Calculated properties

Ra2NpN3 (space group No. 67) / r2SCAN / electron density of states mass 2.3 m_e / effective density of conduction states at 300 K 8.8e+19 per cm³ / distance to the next conduction band of its spin 0.27 eV / hole mass 1.9 m_e / hole density of states mass 3.1 m_e / effective density of valence states at 300 K 1.4e+20 per cm³